Computed values

| Crystal | Symmetry | Theory | Result |
|---|---|---|---|
| Mn2Al5 | C2/m | DFT (r2SCAN) | distance to the convex hull 38 meV atom⁻¹; crystal binding energy relative to isolated atoms 3.69 eV per atom; DOS at EF 0.38 per eV per atom; γ_band 6.23 mJ/(mol K²); volumetric mass density 3.99 g cm⁻³ |
| Ni2Sc2Si | No. 15 | DFT (r2SCAN) | distance to the convex hull 20 meV atom⁻¹; crystal binding energy relative to isolated atoms 5.12 eV per atom; DOS at EF 0.60 per eV per atom; γ_band 7.05 mJ/(mol K²); volumetric mass density 5.14 g cm⁻³ |
| Au6Pd2Ti | No. 12 | DFT (r2SCAN) | distance to the convex hull 9 meV atom⁻¹; crystal binding energy relative to isolated atoms 3.97 eV per atom; DOS at EF 0.42 per eV per atom; γ_band 9.00 mJ/(mol K²); volumetric mass density 15.98 g cm⁻³; E_form (SOC) -0.268 eV per atom |
| Zn4Pd2Sr3 | No. 12 | DFT (r2SCAN) | distance to the convex hull 16 meV atom⁻¹; crystal binding energy relative to isolated atoms 2.61 eV per atom; DOS at EF 0.49 per eV per atom; γ_band 10.44 mJ/(mol K²); volumetric mass density 5.58 g cm⁻³ |
| Ir6Rh5V | No. 71 | DFT (r2SCAN) | distance to the convex hull 32 meV atom⁻¹; crystal binding energy relative to isolated atoms 6.39 eV per atom; DOS at EF 0.96 per eV per atom; γ_band 27.2 mJ/(mol K²); volumetric mass density 17.15 g cm⁻³; E_form (SOC) -0.178 eV per atom |
| Zn2CuPt3 | No. 123 | DFT (r2SCAN) | distance to the convex hull 7 meV atom⁻¹; crystal binding energy relative to isolated atoms 4.47 eV per atom; DOS at EF 0.28 per eV per atom; γ_band 4.02 mJ/(mol K²); volumetric mass density 15.52 g cm⁻³; E_form (SOC) -0.458 eV per atom |
| CuRh6Cr | No. 123 | DFT (r2SCAN) | distance to the convex hull 31 meV atom⁻¹; crystal binding energy relative to isolated atoms 5.05 eV per atom; DOS at EF 1.02 per eV per atom; γ_band 19.28 mJ/(mol K²); volumetric mass density 11.36 g cm⁻³ |
| Cu2In3Ga9 | Immm | DFT (r2SCAN) | distance to the convex hull 93 meV atom⁻¹; crystal binding energy relative to isolated atoms 2.85 eV per atom; DOS at EF 0.34 per eV per atom; γ_band 11.2 mJ/(mol K²); volumetric mass density 7.02 g cm⁻³ |